First-principles data

## MnNi4Zn3 (space group R-3m)
DFT-r2SCAN results
width of the hyperbolic frequency range: 0.00 eV
average imaginary part of the interband relative permittivity (800–2500 nm): 21

## SrAl (space group P6_3/mmc)
r2SCAN+rVV10 results
width of the hyperbolic frequency range: 0.00 eV
average imaginary part of the interband relative permittivity (800–2500 nm): 21